Within hybrid DFT (HSE06), Pd4Lu in #87 is found to have a volume of the unit cell of 166.1 Å³ and a number of atoms in the cell of 10.